Crystal; Space group; Functional; Result
Ir3Ce2Ge5; Ibam, no. 72; r2SCAN; "energy above hull 0.0 meV/atom; cohesive energy 5.68 eV/atom; states at Fermi level 0.59 per eV per atom; unenhanced Sommerfeld coefficient 13.9 mJ/(mol K²); density 10.94 g/cm³; formation energy with spin-orbit coupling -0.803 eV/atom"
Ga3CoEr8; P6_3mc, no. 186; r2SCAN; "energy above hull 0.0 meV/atom; states at Fermi level 0.05 per eV per atom; unenhanced Sommerfeld coefficient 1.3 mJ/(mol K²); density 9.30 g/cm³"
In2Pd8Y; C2/m, no. 12; r2SCAN; "energy above hull 70 meV/atom; cohesive energy 4.38 eV/atom; states at Fermi level 0.43 per eV per atom; unenhanced Sommerfeld coefficient 11.0 mJ/(mol K²); density 10.58 g/cm³"
SnPt2Y; P2_1/m, no. 11; r2SCAN; "energy above hull 31 meV/atom; cohesive energy 5.74 eV/atom; states at Fermi level 0.36 per eV per atom; unenhanced Sommerfeld coefficient 3.40 mJ/(mol K²); density 12.25 g/cm³; formation energy with spin-orbit coupling -1.017 eV/atom"